First-principles data

- Zr₃Ti₄ intermetallic in P6₃/m: r²SCAN average volume per atom 20.0 Å^3/atom